DFT results

Crystal & Space group & System & Method & Line resistivity at 8 nm linewidth and 300 K (square cross-section, r2SCAN with any spin-orbit coupling correction) [μΩ-cm] \\
\hline
CrB3 & R-3m & spin-orbit: if heavy & r2SCAN & 14.3 \\